DFT results

crystal  symmetry  case  theory  remark  result
Sc2NbSbO8  No. 65  -  DFT-PBEsol  -  mh* (harmonic average over directions) 1.880 m_0; GH 91.41 GPa; VRH Young's modulus 236.8 GPa; Poisson's ratio νH in the Hill approximation 0.295; longitudinal sound speed in the polycrystalline material 7.892 km/s
ordered Zr0.25Ti0.75Ir  No. 123  -  DFT (r2SCAN)  -  heat of formation -0.94 eV/atom
Mn2VSbO6  No. 14  -  r²SCAN+U  -  square root of the per-axis mean-square displacement (MSD) of Mn at 298 K 0.082 angstrom; square root of the per-axis mean-square displacement (MSD) of V at 298 K 0.059 angstrom; square root of the per-axis mean-square displacement (MSD) of Sb at 298 K 0.054 angstrom; square root of the per-axis mean-square displacement (MSD) of O at 298 K 0.081 angstrom
FeSn  No. 12  -  DFT (r2SCAN)  -  Fe 3d contribution to N(EF) in states per eV per Fe atom 0.62; Sn 5s contribution to N(EF) in states per eV per Sn atom 0.059; Sn 5p contribution to N(EF) in states per eV per Sn atom 0.23
IrRu4Ni3  P2/m  -  DFT (r2SCAN)  -  volume per atom 12.7 Å³ per atom
GdZn3N3  No. 194  -  DFT (r2SCAN)  -  N 2p orbital occupancy per atom 4.6; VBM-referenced center of mass of the occupied N 2p partial DOS -3.09 eV
RuSiP3O11  No. 167  -  DFT (r2SCAN)  -  principal component of the electric field gradient at the ruthenium site 20.3 ×10²¹ V/m²; asymmetry parameter η of the Ru EFG tensor 0.00; magnitude of e²qQ/h at the Ru site 226 MHz; highest Ru NQR frequency 67.7 MHz; principal component of the electric field gradient at the silicon site -0.131 ×10²¹ V/m²; asymmetry parameter η of the Si EFG tensor 0.00
zincblende CdSe  -  carriers: holes  a model fitted to full electron-phonon transport (PBEsol, on bands fitted to HSE06's, with spin-orbit coupling)  -  optimised power factor S²σ for hole doping (directional mean, model calibrated on full matrix elements) 10 μW/(cm K²)
chalcopyrite ZnSnN2  -  vacant nitrogen site  r²SCAN with HSE06 band edges  -  (+1/0) level's depth below the conduction band minimum 0.01 eV
CsKUF6  No. 149  -  hybrid DFT (HSE06)  -  largest magnitude of the magnetisation integrated over one U-centred atomic sphere 1.66 μ_B
Zr6Fe2N  No. 14  -  DFT (r2SCAN)  -  DOS at the Fermi level 0.69 per eV per atom
Zr2GeTe  No. 194  treated as non-magnetic  DFT (r2SCAN)  -  density ρ 7.01 g cm⁻³; cohesive energy (E_coh) 5.29 eV/atom; electronic DOS g(EF) 0.205 per eV per atom
NaCuO  No. 139  -  r²SCAN with spin–orbit coupling  The holes are so heavy that they may hop rather than move in bands, which the calculation assumes  undoped electrical conductivity over relaxation time along the a axis at 900 K 0.00083 ×10¹⁸ per Ω m s; c-axis electrical conductivity per relaxation time σ/τ of the undoped material at 900 K 0.00031 ×10¹⁸ per Ω m s
LiTaO2  P63/mmc  -  DFT (r2SCAN)  -  static k value 14.1
Sc2Hf2Sn2N  No. 139  -  DFT (r2SCAN)  -  interband part of Im ε(ω) at a photon energy of 3 eV 12; interband part of Im ε(ω) at a photon energy of 5 eV 8.9
ordered MgSe0.5Te0.5  No. 156  (11-20) slab, film 6.6 angstroms in thickness  hybrid DFT (HSE06)  -  calculated E_gap 3.42 eV
Mg6CdZnO8  No. 123  -  DFT (r2SCAN)  -  energy above the ground-state hull 79 meV atom⁻¹; cohesive energy (E_coh) 4.73 eV/atom; density ρ 4.69 g cm⁻³
CaFe2O4  No. 63  -  r²SCAN+U  -  magnetic moment 0.00 Bohr magnetons per atom
BaPd3Sn2  No. 191  -  DFT (r2SCAN)  -  unscreened intraband plasma energy 4.57 eV; minimum unscreened plasma energy over polarizations 3.41 eV; lowest plasmon frequency 10.75 eV; plasmonic FOM (−Re ε/Im ε) at 633 nm 0.37; fraction of incident sunlight absorbed by an opaque specimen 46 %
AcFBrI  R3m  sheet, 2 layers  r²SCAN+D3(BJ)  -  mean nearest-neighbor separation 2.927 angstrom; distance between the outermost atomic planes 11.79 angstrom; mean interlayer spacing ⟨d⟩ 7.527 angstrom
Sc2Co5B4  No. 69  -  DFT (r2SCAN)  -  plasma energy 2.95 eV; root-mean-square Fermi velocity 3.06 ×10⁵ m/s; ρλ 18.8 ×10⁻¹⁶ Ω m²; ωp,min 2.46 eV; maximum Drude plasma frequency 3.28 eV; resistivity–mean free path product along the best axis 14.6 ×10⁻¹⁶ Ω m²
AgCu2I2Br2  No. 35  1/1 SL  GFN1-xTB (tight binding)  doubtful: the average over energy may be far from the value at the Fermi level itself, and can even change the other way  electronic density of states near the Fermi level (within about 0.4 eV) 1.919 states/eV per atom
Sc6AsS5  No. 12  neutral vacant arsenic site, As-rich  DFT (r2SCAN)  -  defect formation enthalpy ΔHf 3.40 eV
amorphous Ni0.59Al0.22Nb0.12W0.07  -  -  DFT (r2SCAN)  a learned potential made the glass; some cells are partly ordered; not converged  thermopower S at T = 300 K 1.4 uV/K